crystal; space group; system; theory; isomeric shift of Sb referred to InSb [mm/s]; nuclear quadrupole coupling constant of antimony [mm/s]; zz component of the Sb electric-field-gradient tensor in its principal axis system [×10²¹ V/m²]; EFG asymmetry parameter η at the Sb site
Au4Ga3SbSr2; P-4m2, No. 115; 121Sb Mössbauer effect; r²SCAN; -0.69; 4.20; -9.58; 0.00